First-principles data

Crystal; Symmetry; Theory; Computed band gap [eV]
InGa₅Sb₆; No. 156; r²SCANh; 0.51